Calculated properties

Compound & Symmetry & Theory & Result \\
\hline
HfMo2Mn & C2 & r2SCAN meta-GGA & net magnetic moment 0.00 μB/atom \\
GdCuO3 (gadolinium copper oxide) & Pnma & r2SCAN meta-GGA & Neel temperature 1.6 K; mean field temperature 4.4 K; Curie Weiss temperature -5.0 K; magnon bandwidth 0.34 meV; fastest magnon speed 0.16 km/s \\